DFT results

| crystal | symmetry | system | functional | remark | result |
|---|---|---|---|---|---|
| monoclinic Au3Sr2BaO6 | C2/m | - | DFT-HSE06 | doubtful: the cells may differ in a second way, such as a distortion that only some of them made, so their differences needn't come from the stated change | DOS within ~0.4 eV of E_F 0.720 states/eV per atom; mixing energy relative to BaAuO2 and SrAuO2 in the R-3m structure -16.84 meV per atom |
| MnPd3Ag4 | Immm | no spin | DFT-r2SCAN | - | DOS within ~0.4 eV of E_F 1.080 states/eV per atom; E − E_FM (FM-initialized reference) 3411 meV per Mn atom |
| rhombohedral Ge2Te3 | R-3 | temperature: 300 | derived from AMSET without the carriers' screening of phonons (r2SCAN's bands fitted to HSE06's, with spin-orbit coupling), and from the phonons' Boltzmann equation (r2SCAN+rVV10) | - | ZT_max (n-type, T = 600 K, κ_ph scaled from 300 K) 4.37 |
| SrY4Rh5 | P4/mmm | - | DFT-r2SCAN | - | Bader partial charge averaged over Sr sites 1.22 e; Bader partial charge averaged over Y sites 1.61 e; Bader partial charge averaged over Rh sites -1.53 e |
| Mg3CdS4 | Cmmm | - | DFT-PBEsol | - | volume 18.0 Å^3/atom |
| tetragonal Zn5CuTi2 | I4/mmm | - | DFT-r2SCAN | - | titanium 3d density of states at the Fermi energy per eV per titanium atom 0.82; copper 3d density of states at the Fermi energy per eV per copper atom 0.065; zinc 3d density of states at the Fermi energy per eV per zinc atom 0.009 |
| tetragonal AlNiPd2 | I4/mmm | - | DFT-r2SCAN | - | bare conduction-electron plasma energy E_p 4.02 eV; unscreened plasma energy (minimum over polarisation directions) 3.40 eV; lowest plasmon frequency 16.41 eV; localised surface plasmon Q factor (−ε_1/ε_2) for 633 nm light 0.30; total solar absorptance of an opaque surface 37 %; light transmittance τ_v of a 10 nm layer 25 % |
| monoclinic AuAgV10 | C2/m | - | DFT-PBEsol | - | mean distance d_avg of the 14 nearest atoms from the V site 2.774 Å |